| compound | space group | functional | result |
|---|---|---|---|
| triclinic C15H19NO | P-1, #2 | DFT-HSE06 | computed energy band gap 3.4 eV |
| trigonal FrRb2At3 | P-3m1, #164 | r2SCAN+rVV10 | distance between the nearest rubidium and astatine atoms 3.75 Å; distance between the nearest francium and astatine atoms 3.96 Å |